Calculated properties

HSE06 predicts that ordered SiTe0.5Se1.5 in C2, no. 5 has a calculated bandgap of 2.57 eV.